Simulation summary

hexagonal Hf2Zr3NbN6 in P-62m was studied in DFT (PBEsol), where its volume of the unit cell (Z = 1) equals 137.0 Å³.
Within r2SCAN meta-GGA, breithauptite (nickel monoantimonide) in P63/mmc is found to have a volume of the unit cell of 68.48 Å³, a number of atoms in the cell of 4 and a volume per atom of 17.12 Å³.
Within r2SCAN meta-GGA, trigonal In6P2As3Sb in P3m1 is found to have a volume of the unit cell (12 atoms) of 343.6 Å³ and a volume per atom of 28.64 Å³.
Within SevenNet-0 (machine-learned potential), tetragonal PdNi2Cd3 in P4/mmm is found to have a volume of the unit cell (Z = 1) of 95.75 Å³.
Within DFT (PBEsol), rhombohedral cesium trichlorocobaltate(II) in R-3m (remark: not the ground state) is found to have a volume of the unit cell (hexagonal axes, Z = 9) of 1110 Å³.
Within r2SCAN meta-GGA, orthorhombic KCuHfS3 in Cmcm is found to have a volume of the unit cell (24 atoms) of 511.9 Å³.
In2ZnGe in Cmcm was studied in SevenNet-0 (machine-learned potential) (remark: doubtful: it relaxed to a cell whose proportions differ from the given one's by over 8%), where its volume of the unit cell (16 atoms) equals 378.1 Å³.
Within HSE06 hybrid DFT, monoclinic SrCaTi2SnO8 in Cm is found to have a volume of the unit cell of 347.4 Å³ and a number of formula units Z of 2.
cubic Ca2SiGeO6 in Fm-3m was studied in r2SCAN meta-GGA, where its volume of the unit cell equals 389.1 Å³, its number of formula units Z equals 4 and its volume per atom equals 9.729 Å³.
V2In in I4/mmm was studied in HSE06 hybrid DFT, where its volume of the unit cell (Z = 2) equals 94.32 Å³.
Within r2SCAN meta-GGA, ScRhIn in Pnma is found to have a volume of the unit cell of 229.9 Å³ and a number of formula units Z of 4.
Hf2SiN4 in P-3m1 was studied in DFT (PBEsol), where its volume of the unit cell equals 92.09 Å³, its number of formula units Z equals 1 and its volume per atom equals 13.16 Å³.
Within DFT (PBEsol), orthorhombic WPd2 in Immm is found to have a volume of the unit cell of 87.59 Å³ and a number of formula units Z of 2.
orthorhombic Mg2AsSb3 in Cmc21 was studied in SevenNet-l3i5 (machine-learned potential), where its volume of the unit cell equals 803.2 Å³, its number of atoms in the cell equals 24 and its volume per atom equals 33.47 Å³.
monoclinic EuB2O3F2 in P21 was studied in r2SCAN meta-GGA, where its volume of the unit cell equals 158.7 Å³ and its number of atoms in the cell equals 16.
Within r²SCAN+U, orthorhombic La2Cu2O5 in Pbam is found to have a volume of the unit cell of 224.8 Å³, a number of formula units Z of 2 and a volume per atom of 12.49 Å³.
orthorhombic Ti2NbRhAl4 in Pmmm was studied in SevenNet-0 (machine-learned potential), where its volume of the unit cell equals 126.2 Å³ and its number of formula units Z equals 1.
Within PET-OMat-S (machine-learned potential), triclinic KNa2Au3AsP in P1 is found to have a volume of the unit cell (Z = 3) of 588.9 Å³.
Within r2SCAN meta-GGA, monoclinic CsFeI2Br in C2/m is found to have a volume of the unit cell of 850.5 Å³, a number of formula units Z of 4 and a volume per atom of 42.53 Å³.
ZrTiFeAl3 in R3m was studied in PET-OMat-S (machine-learned potential), where its volume of the unit cell (hexagonal axes, 18 atoms) equals 288.2 Å³.
orthorhombic TiMoNi2Al4 in Pmm2 was studied in EAM (force field) (remark: doubtful: it relaxed to a cell whose proportions differ from the given one's by over 8%), where its volume of the unit cell equals 127.4 Å³ and its number of formula units Z equals 1.
Within DFT-LDA, trigonal La3SbBi2 in P-3m1 is found to have a volume of the unit cell (Z = 1) of 202.9 Å³.
monoclinic Ca2Zn4S2TeSe3 in C2 was studied in SevenNet-l3i5+D3(BJ) (machine-learned potential), where its volume of the unit cell equals 621.2 Å³, its number of formula units Z equals 2 and its volume per atom equals 25.88 Å³.
Within r2SCAN meta-GGA, Li2Mg2Ge5O13 in P-1 is found to have a volume of the unit cell (44 atoms) of 549.6 Å³.
orthorhombic Ba2HgAsBi in Cmc21 was studied in DFT (PBEsol), where its volume of the unit cell equals 689.1 Å³, its number of formula units Z equals 4 and its volume per atom equals 34.46 Å³.
orthorhombic MgAlInSe4 in Imma was studied in PET-OMAD-S (machine-learned potential), where its volume of the unit cell (28 atoms) equals 667.3 Å³.
AlB2-type lutetium disilicide was studied in r²SCAN+rVV10, where its volume of the unit cell (3 atoms) equals 53.25 Å³ and its volume per atom equals 17.75 Å³.
Within r2SCAN meta-GGA, cubic Ra2LuPuO6 in Fm-3m is found to have a volume of the unit cell of 658.4 Å³, a number of formula units Z of 4 and a volume per atom of 16.46 Å³.
Within r²SCAN+rVV10, α-elemental tin is found to have a volume of the unit cell (8 atoms) of 278.7 Å³.
Within SevenNet-l3i5 (machine-learned potential), orthorhombic Ge7C in Amm2 is found to have a volume of the unit cell (Z = 2) of 332.0 Å³.
hexagonal Mn2AsTe in P-6m2 was studied in r2SCAN meta-GGA, where its volume of the unit cell (4 atoms) equals 83.40 Å³.
Within r2SCAN meta-GGA, monoclinic Tl2TiO3 in P21/m is found to have a volume of the unit cell (12 atoms) of 240.5 Å³ and a volume per atom of 20.04 Å³.